r2SCAN+rVV10 run on lithium barium plutonium selenide LiBaPuSe₃ in Cmcm finished: nearest neighbours (Li–Se) = 2.52 Å, nearest neighbours (Pu–Se) = 2.89 Å, nearest neighbours (Ba–Se) = 3.27 Å
DFT (r2SCAN) run on Ag-Ga-Bi compound AgGa₄Bi in C2/m finished: nearest neighbours (Ga–Ga) = 2.55 Å, nearest neighbours (Ag–Ga) = 2.62 Å, nearest neighbours (Ga–Bi) = 2.83 Å
DFT (r2SCAN) run on Mg-Ir-Pt compound Mg₂IrPt₉ in P4/mmm finished: nearest neighbours (Mg–Pt) = 2.76 Å, nearest neighbours (Ir–Pt) = 2.77 Å, nearest neighbours (Pt–Pt) = 2.77 Å
DFT (r2SCAN) run on La-Y-Ni-Cu compound LaYNiCu in Amm2 finished: nearest neighbours (Ni–Cu) = 2.64 Å, nearest neighbours (Y–Ni) = 2.86 Å, nearest neighbours (La–Cu) = 2.95 Å
DFT (r2SCAN) run on skutterudite Ge₃Ir₂S₃ finished: nearest neighbours (Ge–S) = 2.37 Å, nearest neighbours (Ge–Ir) = 2.38 Å, nearest neighbours (Ir–S) = 2.40 Å
r2SCAN+rVV10 run on sodium copper thorium chloride NaCu₂ThCl₈ in P1̄ finished: nearest neighbours (Cu–Cl) = 2.23 Å, nearest neighbours (Th–Cl) = 2.64 Å, nearest neighbours (Na–Cl) = 2.74 Å
DFT (r2SCAN) run on ordered Ba₀.₅Sr₀.₅Pt₂ in F4̄3m finished: nearest neighbours (Pt–Pt) = 2.79 Å, nearest neighbours (Ba–Pt) = 3.28 Å, nearest neighbours (Sr–Pt) = 3.28 Å
DFT (r2SCAN) run on cobalt selenide Co₃Se₈ in R3̄ finished: nearest neighbours (Co–Se) = 2.40 Å, nearest neighbours (Se–Se) = 2.40 Å
DFT (r2SCAN) run on ordered SrIn₀.₅Ga₂Al₁.₅ in P4̄m2 finished: nearest neighbours (Ga–Al) = 2.54 Å, nearest neighbours (In–Ga) = 2.74 Å, nearest neighbours (Sr–Al) = 3.42 Å
r2SCAN+rVV10 run on cobalt niobium selenide CoNb₂Se₆ in C2/m finished: nearest neighbours (Co–Se) = 2.32 Å, nearest neighbours (Nb–Se) = 2.60 Å
DFT (r2SCAN) run on Mn-Pd-Cu compound MnPdCu₂ in P4/mmm finished: nearest neighbours (Mn–Cu) = 2.65 Å, nearest neighbours (Pd–Cu) = 2.65 Å
DFT (r2SCAN) run on Th7Ni3 in P63mc finished: nearest neighbours (Th–Ni) = 2.83 Å
DFT (r2SCAN) run on SrIrAl2 in R3m finished: nearest neighbours (Ir–Al) = 2.51 Å, nearest neighbours (Sr–Ir) = 3.13 Å
r2SCAN+U run on FeIF3 in P21/c finished: nearest neighbours (Fe–F) = 1.81 Å, nearest neighbours (I–I) = 2.70 Å
DFT (r2SCAN) run on NaNpF4 in I41/amd finished: nearest neighbours (Np–F) = 2.40 Å, nearest neighbours (Na–F) = 2.45 Å
r2SCAN+U run on MgFe2O4 in P4122 finished: nearest neighbours (Fe–O) = 1.89 Å, nearest neighbours (Mg–O) = 2.06 Å
DFT (r2SCAN) run on Sc-Au-Al compound Sc₃Au₄Al₇ in C2/m finished: nearest neighbours (Au–Al) = 2.49 Å, nearest neighbours (Sc–Al) = 3.02 Å, nearest neighbours (Sc–Au) = 3.03 Å
r2SCAN+rVV10 run on MgNi2Bi4 in Cmcm finished: nearest neighbours (Ni–Ni) = 2.51 Å, nearest neighbours (Mg–Ni) = 2.55 Å, nearest neighbours (Ni–Bi) = 2.69 Å
r2SCAN+rVV10 run on Tl2RuBrCl5 in Fmm2 finished: nearest neighbours (Ru–Cl) = 2.30 Å, nearest neighbours (Ru–Br) = 2.48 Å, nearest neighbours (Tl–Br) = 3.41 Å
DFT (r2SCAN) run on Ca₂GeO₄ (calcium orthogermanate) in P2₁/c finished: nearest neighbours (Ge–O) = 1.73 Å, nearest neighbours (Ca–O) = 2.23 Å
r2SCAN+rVV10 run on strontium yttrium magnesium telluride Sr₃Y₃MgTe₈ in R3̄m finished: nearest neighbours (Mg–Te) = 3.05 Å, nearest neighbours (Y–Te) = 3.08 Å, nearest neighbours (Sr–Te) = 3.26 Å
r2SCAN+rVV10 run on C₁₂H₂₆N₈O₁₀Pt in P1̄ finished: nearest neighbours (O–H) = 0.99 Å, nearest neighbours (N–H) = 1.02 Å, nearest neighbours (C–H) = 1.08 Å, nearest neighbours (O–N) = 1.24 Å, nearest neighbours (C–O) = 1.25 Å, nearest neighbours (C–N) = 1.33 Å
DFT (r2SCAN) run on Hf-Fe-Al compound HfFe₄Al₈ in I4/mmm finished: nearest neighbours (Fe–Fe) = 2.47 Å, nearest neighbours (Fe–Al) = 2.49 Å, nearest neighbours (Hf–Al) = 2.90 Å
DFT (r2SCAN) run on beta-B2O3 in Cmc21 finished: nearest neighbours (B–O) = 1.38 Å